Simulation summary

crystal, space group, system, method, remark, result, experiment
Al8Pt3Sc3, C2/m, -, DFT (r2SCAN), -, elastic constant (C46) -12.4 GPa, -
SrAgAl, Pmmn, -, DFT (r2SCAN), -, formation energy -0.24 eV per atom, -
Ge5Si11, P1, "As on Ge's site, site 1a at 0.0 0.87 0.37, in the growth that favours it most", r2SCAN with HSE06 band edges, further charges may be stable, formation energy with Fermi level at valence band top (charge +1) -0.07 eV; formation energy with Fermi level at valence band top (charge 0) 0.98 eV, -
Cr5AlS8, F-43m, -, DFT (r2SCAN), without LO-TO splitting, highest zone-center phonon 395 cm⁻¹, -
NaCl-type KH, -, point defect v_H, r2SCAN with HSE06 band edges, -, zero phonon line (hole capture at charge 0) 2.79 eV; relaxation energy (hole capture at charge 0) 0.74 eV; mean phonon energy (hole capture at charge 0) 77 meV; lower bound on the Huang Rhys factor (hole capture at charge 0) 9.6; classical barrier to nonradiative capture (hole capture at charge 0) 1.41 eV; emission peak if radiative (hole capture at charge 0) 2.05 eV, -
CsCl3, Pnma, -, r2SCAN+rVV10, -, energy above hull 0.0 meV/atom; cohesive energy 2.51 eV/atom; density 3.04 g/cm³, -
Pr2SeH4, R-3m, -, hybrid DFT (HSE06), -, largest spin moment on one atom 1.897 μB, -
NiEuSrO2Br2, I4mm, -, r2SCAN+U, -, mean Bader basin volume (Sr) 17.0 Å³; mean Bader basin volume (Eu) 18.3 Å³; mean Bader basin volume (Ni) 9.9 Å³; mean Bader basin volume (O) 12.5 Å³; mean Bader basin volume (Br) 33.6 Å³, -
W2ScGe, Pmma, -, DFT (r2SCAN), -, formation energy -0.35 eV per atom, -
B3 AlAs, -, -, evGW0, -, calculated band gap 2.51 eV, band gap 2.17 eV (300 K)
InCuGeSe4, I-4, "point defect Al_Ge, in the growth that favours it most", r2SCAN+rVV10 with HSE06 band edges, -, formation energy with Fermi level at valence band top (charge 0) 0.88 eV; formation energy with Fermi level at valence band top (charge -1) 0.95 eV, -
LiKO, F-43m, -, hybrid DFT (HSE06), -, volume 16.2 Å³ per atom, -